DFT results

BaZrSeS2 (Pnma) was studied in r2SCAN+rVV10, where its binding energy of a hydrogen-like donor equals 0.9 meV, its orbital radius of a hydrogen-like donor equals 103.0 Å and its static permittivity that screens a point charge equals 74.7.
MgHg4S5 (I-4) was studied in r2SCAN+rVV10, where its binding energy of a hydrogen-like donor equals 4.0 meV, its orbital radius of a hydrogen-like donor equals 105.6 Å and its static permittivity that screens a point charge equals 17.0.